DFT results

When InCu<sub>2</sub>BaS<sub>4</sub> (I-42m) is calculated with optB88-vdW, the theoretical band-gap energy is 0.00 eV. When Fr4RhO4 (C2/m) is calculated with hybrid DFT (HSE06), the theoretical band-gap energy is 2.42 eV. We ran HSE06+D3 on CaZrS3 (Pnma) and found that its theoretical band-gap energy is 1.18 eV. We ran hybrid DFT (HSE06) on Al<sub>3</sub>PAs<sub>2</sub> (Imm2) (pressure: 2 GPa) and found that its theoretical band-gap energy is 2.08 eV. When HfAgIn (P63/mmc) is calculated with HISS, the theoretical band-gap energy is 0.00 eV. When ZnCaBa (C2/m) is calculated with WC (remark: doubtful: it relaxed to a cell whose proportions differ from the given one's by over 8%), the theoretical band-gap energy is 0.00 eV. When CoSr<sub>2</sub>N<sub>2</sub> (C2/m) is calculated with hybrid DFT (HSE06), the theoretical band-gap energy is 1.87 eV. We ran DFT (r2SCAN) on Rh<sub>19</sub>Sr<sub>5</sub>P<sub>12</sub> (P-62m) and found that its theoretical band-gap energy is 0.00 eV.